Computed values

Be2SnSiP4 (I-4, tetragonal) / r²SCAN / volume of the unit cell (16 atoms) 291.8 Å³
MnCu3Te2Se2 (Cmm2, orthorhombic) / SevenNet-l3i5 (machine-learned potential) / volume of the unit cell 373.9 Å³ / number of formula units Z 2
ZrTi3O8 (C2/m, monoclinic) / PET-MAD-S 1.6 (machine-learned potential) / volume of the unit cell 263.9 Å³ / number of formula units Z 2
Y2InAl2 (Cmmm) / r2SCAN+rVV10 / volume of the unit cell (10 atoms) 228.4 Å³
Al2InN3 (I4/mmm, tetragonal) / GGA-PBEsol / volume of the unit cell 119.5 Å³ / number of atoms in the cell 12 / volume per atom 9.956 Å³
HfZr3Si8 (Amm2, orthorhombic) / GGA-PBEsol / volume of the unit cell 389.6 Å³ / number of formula units Z 2 / volume per atom 16.23 Å³
CaMg4Ag2 (P42/mnm, tetragonal) / r²SCAN / volume of the unit cell (14 atoms) 317.6 Å³
Pb2HgI6 (P-1) / r2SCAN+rVV10 / volume of the unit cell 373.9 Å³ / number of formula units Z 1
C14 Laves phase TiFe2 / DFT-LDA (remark: doubtful) / volume of the unit cell (Z = 4) 138.3 Å³
Sc2InAl3N6 (Pm, monoclinic) / GGA-PBEsol / volume of the unit cell 119.7 Å³ / number of atoms in the cell 12
Al3NAs2 (P3m1) / PET-OMat-S (machine-learned potential) / volume of the unit cell 226.0 Å³ / number of formula units Z 2
Fr4ZnP2 (R-3m, rhombohedral) / HISS+SOC / volume of the unit cell (hexagonal axes) 939.0 Å³ / number of atoms in the cell 21
RbCdInI4Br2 (C2, monoclinic) / r²SCAN / volume of the unit cell (Z = 2) 765.9 Å³
Sm4GaSbS9 (Aea2) / GGA-PBE / volume of the unit cell (120 atoms) 2798 Å³ / volume per atom 23.32 Å³
Y2ZrN3 (C2/m, monoclinic) / HSE / volume of the unit cell (Z = 2) 161.3 Å³
zinc-blende copper(I) iodide / PET-MAD-S 1.6 (machine-learned potential) / volume of the unit cell (Z = 4) 217.2 Å³ / volume per atom 27.15 Å³
AgHgSI (Pmma, orthorhombic) / BEEF-vdW / volume of the unit cell (16 atoms) 512.7 Å³
RbGeBr3 (rubidium germanium bromide) (R3c, rhombohedral) / r²SCAN / volume of the unit cell (hexagonal axes) 1090 Å³ / number of formula units Z 6
CdZn4S5 (R3m, rhombohedral) / PET-OMAD-S+D3(BJ) (machine-learned potential) / volume of the unit cell (hexagonal axes, 30 atoms) 590.2 Å³
VNi2 (I4/mmm, tetragonal) / PET-OMat-S (machine-learned potential) / volume of the unit cell 69.46 Å³ / number of atoms in the cell 6 / volume per atom 11.58 Å³
Te (tellurium) (C2/m, monoclinic) / DFT-LDA / volume of the unit cell (6 atoms) 188.4 Å³
Sr6NiRu2O12 (C2/m) / r2SCAN+U / volume of the unit cell 575.4 Å³ / number of atoms in the cell 42
Ir3S2Te4 (C2/m, monoclinic) / r²SCAN / volume of the unit cell 389.5 Å³ / number of atoms in the cell 18 / volume per atom 21.64 Å³
RhAl3 (Pm-3n, cubic) / rVV10 / volume of the unit cell (8 atoms) 119.5 Å³